TiTa2S6 (C2/m) / r2SCAN+rVV10 / exfoliation energy per unit area 21.0 meV Å⁻² / E_exfoliation 69 meV/atom / interlayer binding energy for an energetically more favourable stacking 22.8 meV Å⁻² / Fermi-level DOS of the isolated layer 0.41 per eV per atom / monolayer WF 5.33 eV